Calculated properties

Calculations on Mn<sub>2</sub>Co<sub>3</sub>Al in No. 164 with r2SCAN meta-GGA (remark: the magnetic order is undecided) yield a magnetic moment of 1.34 μB/atom.

With r2SCAN+U, we obtain for Sc<sub>6</sub>PuO<sub>12</sub> in No. 148 a magnetic moment of 0.11 μB/atom.

With DFT (PBEsol), we obtain for SrC<sub>2</sub> in No. 205 a magnetic moment of 0.00 μB/atom.

Calculations on Np2Rh2Sn in P4/mbm (+3% uniaxial strain along [001]) with TASK yield a magnetic moment of 1.48 μB/atom.